Computed values

With WC, we obtain for Sr2HfSnO6 [I4/m, #87] a cell volume of 269.1 Å³ and a number of atoms in the cell of 20.
With r2SCAN, we obtain for Zr9V4S [Cmcm, #63] a volume of the unit cell (Z = 4) of 1114 Å³.
Calculations on MoPt [P4/mmm, #123] with r2SCAN yield a unit cell volume of 30.29 Å³ and a number of atoms in the cell of 2.
With r2SCAN+rVV10, we obtain for HgCdSe2 [P-421m, #113] a cell volume V of 223.1 Å³, a number of formula units Z of 2 and a volume per atom of 27.89 Å³.
With r2SCAN+U, we obtain for Mn(PF6)F [Imma, #74] a unit-cell volume of 500.8 Å³, a number of formula units Z of 4 and a volume per atom of 13.91 Å³.
Calculations on Ca3NiTiO6 [R-3c] with PBEsol yield a unit-cell volume (hexagonal axes, Z = 6) of 771.3 Å³.
With r2SCAN, we obtain for Ba3Ag3Cd2InGe6 [F222, #22] a cell volume V (60 atoms) of 1448 Å³.
Calculations on CdZn4Al2 [C2/m, #12] with PET-OMAD-S (machine-learned potential) yield a unit cell volume of 229.2 Å³, a number of formula units Z of 2 and a volume per atom of 16.37 Å³.
With PET-MAD-S 1.6+D3(BJ) (machine-learned potential), we obtain for Ag2HgSiS2Se2 [Fmm2, #42] a unit-cell volume (Z = 4) of 758.7 Å³.
Calculations on ScRh2Sb [Fm-3m, #225] with r2SCAN yield a cell volume V (16 atoms) of 264.3 Å³.
Calculations on YSbO3 [R3m, #160] with LAK yield a unit cell volume (hexagonal axes, 15 atoms) of 271.8 Å³ and a volume per atom of 18.12 Å³.
With r2SCAN+rVV10, we obtain for Ba2PdCuP2 [P-6m2] a unit cell volume of 141.4 Å³ and a number of atoms in the cell of 6.
Calculations on InScO3 [R3c] with PET-OMAD-S (machine-learned potential) yield a cell volume V (hexagonal axes, Z = 6) of 365.0 Å³.
Calculations on SrZnGa2Sn [Imm2, #44] with r2SCAN+SOC yield a volume of the unit cell of 227.0 Å³ and a number of formula units Z of 2.
Calculations on ZnIn2GeN4 [I-42m, #121] with r2SCAN yield a cell volume of 214.1 Å³, a number of formula units Z of 2 and a volume per atom of 13.38 Å³.
With r2SCAN+rVV10, we obtain for MnGe3Te4 [R3m, #160] a conventional cell volume (hexagonal axes) of 628.3 Å³, a number of formula units Z of 3 and a volume per atom of 26.18 Å³.
Calculations on Sn2Ge2SeTe3 [Cm, #8] with PBE yield a unit cell volume of 473.7 Å³ and a number of formula units Z of 2.
Calculations on ordered In0.75Al0.25P0.75As0.25 [Pmm2, #25] with PET-OMat-S (machine-learned potential) yield a volume of the conventional unit cell (8 atoms) of 205.0 Å³.
With MACE-MPA-0 (machine-learned potential), we obtain for SnGe2SiTe8 [P-4, #81] a unit cell volume of 434.4 Å³, a number of formula units Z of 1 and a volume per atom of 36.20 Å³.
With PBEsol, we obtain for Mo4AlSn [I422, #97] a unit cell volume of 199.2 Å³, a number of atoms in the cell of 12 and a volume per atom of 16.60 Å³.
Calculations on TaNbIr4Al6 [I4/mmm, #139] with r2SCAN+rVV10 yield a unit cell volume of 344.9 Å³, a number of formula units Z of 2 and a volume per atom of 14.37 Å³.
Calculations on Ge2Sb2Po5 [P-3m1] with r2SCAN+D4 yield a unit cell volume of 287.7 Å³ and a number of atoms in the cell of 9.
Calculations on V2TiZr2N5 [R3m, #160] with PET-OMat-S (machine-learned potential) yield a unit cell volume (hexagonal axes) of 310.1 Å³ and a number of atoms in the cell of 30.
With PET-OMat-S (machine-learned potential), we obtain for Fe9CoPtPd [Pm, #6] a volume of the unit cell of 150.8 Å³ and a number of formula units Z of 1.